Computed values

r2SCAN meta-GGA gives pyrochlore thulium titanate a gap to the next-higher conduction band of 0.06 eV, an effective mass of holes of 1.2 m₀, a density-of-states mass md* for holes of 5.2 m₀ and a NV (300 K) of 3e+20 per cm³.